DFT results

compound; space group; theory; result
Eu2SiN3H; Immm, #71; r²SCAN; "ρ_calc 7.74 g/cc; cohesive energy Ec 4.63 eV/atom; density of states at the Fermi level 0.62 per eV per atom"
KTaSe3; Cmc2_1, #36; r²SCAN; "ρ_calc 5.33 g/cc; density of states at the Fermi level 0.052 per eV per atom"